Simulation summary

Within DFT (r2SCAN), InGa2BSb4 (Pm) (+2% biaxial strain in the (001) plane) is found to have a longest In bond length in the first coordination shell of 2.806 Å and a strain perpendicular to the (001) plane of -0.972 %.